{"formula": "AgAlGeSe4", "sg": "I-4, no. 82", "xc": "DFT-PBEsol", "computed band gap [eV]": 1.33, "experiment": "AgAlGeSe4 (phase not stated): band gap = 2.02 eV"}
{"formula": "O16Sn7Ti", "sg": "Immm, no. 71", "xc": "DFT-r2SCAN", "lattice thermal conductivity in its best direction at 300 K by the Boltzmann equation in r2SCAN [W/(m K)]": 24.69}